{"compound": "BiF4", "space_group": "I4/mmm", "method": "r2SCAN+rVV10", "ionization potential of the 2D sheet [eV]": 9.18, "electron affinity E_EA of the free-standing monolayer [eV]": 7.73, "overall nucleus-to-nucleus thickness of the 2D sheet [Å]": 2.41, "relaxation strain of the exfoliated layer [%]": 0.0, "stacking period per layer in the parent crystal [Å]": 5.27, "nearest atom-pair distance across the interlayer gap [Å]": 2.87}